Simulation summary

r2SCAN gives LaCeH2S2 [P-6m2] a magnetization of 0.11 T.
r2SCAN predicts that PdRuO4 [P21/c] has a Néel temperature T_N of 317 K, a molecular-field ordering temperature of 445 K, a Weiss temperature θ_W of -331 K, a spin-wave bandwidth of 171 meV, a maximum magnon velocity of 65 km s⁻¹ and a slowest spin-wave velocity v_sw of 35 km s⁻¹.
r2SCAN predicts that Ca2Nb2O7 [P21] has a max. phonon frequency of 893 cm⁻¹, a frequency of the highest longitudinal optical (LO) mode at the Γ point of 889 cm⁻¹, a first moment of the normalized phonon density of states of 353 cm⁻¹, an equivalent Debye temperature for the first phonon frequency moment of 677 K, a largest phonon DOS gap of 12 cm⁻¹ and a zero-point energy of 65.7 meV atom⁻¹.
PBEsol+DMFT at 600 K with U = 3.6 eV and J = 0.48 eV predicts that cubic perovskite BaNbO3 [Pm-3m, cubic] (u: 3.6, j: 0.48, double counting: following, bands: pbesol, kelvin: 600) has a DMFT magnetic-ion character of the band-edge states (lesser of the two edge values, 0 if there is no gap or a broad band defines it) of 0.00 %.